DFT results

r2SCAN+SOC run on Cu2Al2TeS3 (space group C2) finished: relaxation-time-normalized electrical conductivity of the undoped crystal at 900 K = 0.00034 ×10¹⁸ per Ω m s
r2SCAN+U run on Ba2CuMn2F14 (space group C2/c) finished: minimum Mn–F interatomic distance = 1.77 angstrom, minimum Cu–F interatomic distance = 1.82 angstrom, minimum Ba–F interatomic distance = 2.57 angstrom
DFT-r2SCAN run on SrLaIr2Ga2 (space group P-3m1) (remark: metallic, and in good metals electrons carry most of the heat) finished: ratio of bulk modulus to shear modulus = 5.84, speed of sound (longitudinal) = 3.37 km/s, sound velocity vT (shear mode) = 1.26 km/s, average sound velocity = 1.43 km/s, Debye temperature θD = 150 K, minimum lattice thermal conductivity = 0.41 W m-1 K-1
optB88-vdW run on Ti2VAl2 (space group Amm2) (remark: doubtful: it includes the strain energy of another functional's geometry) finished: E_form = -0.25 eV/atom
r2SCAN+rVV10 run on Pca2_1 zirconia(110)/Fm-3m lead selenide (110) interface finished: ideal work of separation = 0.801 J m-2, shortest film–substrate distance = 2.34 angstrom, interfacial dipole = -0.512 eV
r2SCAN+rVV10 run on Cs2YbCl4 (space group I4/mmm) finished: vibrational free energy F_vib at T = 50 K = 17 meV/atom, vibrational free energy F_vib at T = 100 K = 8 meV/atom, vibrational free energy F_vib at T = 200 K = -25 meV/atom, vibrational free energy F_vib at T = 298 K = -69 meV/atom, vibrational free energy F_vib at T = 600 K = -249 meV/atom, vibrational free energy F_vib at T = 1000 K = -547 meV/atom
r2SCAN+rVV10 run on C8H16N2O12Se2V2 (space group P-1) finished: total magnetic moment per atom = 0.00 μB per atom
r2SCAN+rVV10 run on Sr2SnBi2 (space group P4/mbm) finished: electron occupation of the 5s subshell per tin atom = 1.8, occupied Sn 5s band center relative to the Fermi level = -6.82 eV, electron occupation of the 5p subshell per tin atom = 2.9, occupied Sn 5p band center relative to the Fermi level = -2.17 eV, electron occupation of the 6s subshell per bismuth atom = 1.8, occupied Bi 6s band center relative to the Fermi level = -11.22 eV
DFT-r2SCAN run on AuCrS2 (space group R-3m), T = 600 K finished: κL = 9.6 W m-1 K-1, isotope-pure lattice thermal conductivity (LTC) = 9.7 W m-1 K-1, lattice thermal conductivity κL for 100 nm grains = 6.2 W m-1 K-1, lattice thermal diffusivity = 4.6 mm²/s, constant-volume volumetric heat capacity ρc_v = 2.08 MJ/(m³ K), heat-capacity-weighted anharmonic linewidth-to-frequency ratio in percent = 3.0
DFT-HSE06 run on BABF (space group P-62c), vanadium-on-Al substitution finished: (-/2-) double acceptor level above the valence band = 8.18 eV, (-/2-) double acceptor level below the conduction band = 0.12 eV
MACE-MPA-0 (machine-learned potential) run on NbRhCu4 (space group F-43m) finished: polycrystalline longitudinal sound velocity = 5.525 km/s, polycrystalline transverse sound velocity = 2.841 km/s, Debye temperature from elastic constants = 402.6 K
DFT-r2SCAN run on Mg3SeS2 (space group Cc) finished: position of the strongest infrared absorption band = 326 cm-1, intensity of the strongest IR band = 421 km/mol, IR intensity summed over all modes = 2112 km/mol, maximum polar-mode LO frequency ωLO = 411 cm-1
DFT-r2SCAN run on W7Al3 metallic glass (remark: a learned potential made the glass; some cells are partly ordered; this method failed its lab check) finished: total thermal conductivity at 300 K = 4.46 W m-1 K-1, electronic contribution to the thermal conductivity at 300 K = 4.00 W m-1 K-1, lattice thermal conductivity κL at 300 K = 0.46 W m-1 K-1
DFT-HSE06 run on PtAg2, (10-11) thin film, ~11 Å thick ({511} of the parent cubic lattice) finished: calculated electronic band gap = 0.00 eV
DFT-r2SCAN run on MgZrPt2Sb2 (space group I-42d) finished: electron occupation of the 4d subshell per zirconium atom = 3.0, Zr 4d-band center vs. VBM (occupied states) = -3.12 eV, electron occupation of the 5d subshell per platinum atom = 9.1, Pt 5d-band center vs. VBM (occupied states) = -4.36 eV, electron occupation of the 5s subshell per antimony atom = 1.6, Sb 5s-band center vs. VBM (occupied states) = -10.42 eV
r2SCAN+rVV10 run on Sr3Ce2ZrP6 (space group C2/m) finished: ⟨q_Bader⟩(Sr) = 1.42 e, ⟨q_Bader⟩(Ce) = 1.71 e, ⟨q_Bader⟩(Zr) = 1.93 e, ⟨q_Bader⟩(P) = -1.60 e
DFT-r2SCAN run on MoPd6Ga (space group P4/mmm) finished: logarithmic volume derivative of the magnetic moment = 1.92, bulk modulus = 193 GPa
DFT-r2SCAN run on HfTi2Pd4As4 (space group Pm) finished: plasma frequency = 0.81 eV, Fermi velocity vF (rms) = 1.81 ×10⁵ m/s, ρ0λ product = 146 ×10⁻¹⁶ Ω m², min. plasma freq. = 0.58 eV, maximum Drude plasma frequency = 0.96 eV, resistivity scaling figure of merit ρλ for the best axis = 94.3 ×10⁻¹⁶ Ω m²
DFT-r2SCAN run on La3GaSn6 (space group Cmmm) finished: width of the hyperbolic region = 0.00 eV, mean interband ε″ (800–2500 nm) = 46
DFT-r2SCAN run on Ag4Zn2Ga (space group Cmmm) finished: reflectance at 450 nm = 66 %, reflectance at 550 nm = 63 %, reflectance at 633 nm = 62 %, reflectance at 650 nm = 64 %
DFT-HSE06 run on phosphorus trioxide (space group P2_1/c) finished: calculated electronic band gap = 4.76 eV
DFT-r2SCAN run on SiN2 (space group Pa-3), +2% uniaxial strain along [111], other dimensions held finished: lowest optical phonon frequency at Γ (imaginary shown as negative) = 411.7 cm-1, ε∞ (isotropic average) = 5.265, static refractive index n(0) averaged over directions = 2.295, birefringence n∥ − n⊥ relative to the optic axis = 0.026
r2SCAN shifted to the HSE06 gap run on RbK2OF (space group P21/m) finished: refractive index at 589 nm for light polarized along b = 1.61, principal refractive index at 589 nm (11° from a) = 1.65, refractive index at 12° from [001] at a wavelength of 589 nm = 1.68
r2SCAN+U run on iron aluminate (space group I4_1/amd), T = 600 K finished: κL = 6.8 W m-1 K-1, isotope-pure lattice thermal conductivity (LTC) = 6.8 W m-1 K-1, lattice thermal conductivity κL for 100 nm grains = 5.3 W m-1 K-1, lattice thermal diffusivity = 1.8 mm²/s, constant-volume volumetric heat capacity ρc_v = 3.86 MJ/(m³ K), heat-capacity-weighted anharmonic linewidth-to-frequency ratio in percent = 3.2
DFT-r2SCAN run on Hg2MgZnSe4 (space group Fmm2) finished: energy relative to the I-4 ordering = 3.723 meV/atom
r2SCAN+rVV10 run on Sr2Mg2Sb3 (space group C2/m), at 300 K finished: median mean free path of heat carriers = 24 nm, median group velocity of heat-carrying phonons = 1.9 km/s, median heat-carrier lifetime = 12 ps
r2SCAN+rVV10 run on F-43m indium antimonide (100)/Fm-3m lead telluride (100) interface finished: ideal work of separation = 0.680 J m-2, shortest film–substrate distance = 3.15 angstrom, interfacial dipole = 0.115 eV
DFT-r2SCAN run on Cu2MgRh4S8 (space group R-3m) finished: conduction-band Fröhlich electron–phonon coupling constant = 0.406, e⁻ polaron binding energy = 7.5 meV, conduction-band polaron mass = 0.62 m₀, mean longitudinal optical phonon energy = 18 meV
r2SCAN+rVV10 run on CuHg2GaSe4 (space group I-4), (001) surface, ending in half a plane of CuHg over 2 Se finished: γ_avg = 0.59 J m-2, average tensile surface stress (τ11 + τ22)/2 = -0.1 N/m
DFT-PBEsol run on Zr4TiMoN6 (space group P3m1) finished: B0 = 284 GPa
DFT-r2SCAN run on NbP (space group I41md), (103) surface, ending in Nb over NbP and, on the other side, ending in P over NbP finished: γ_avg = 2.30 J m-2, average tensile surface stress (τ11 + τ22)/2 = 1.2 N/m
r2SCAN+rVV10 with HSE06 band edges run on R-3c alumina(0001)/Fddd RuGa2(001) finished: valence band step from the substrate to the film = -4.01 eV, conduction band step from the substrate to the film = 3.60 eV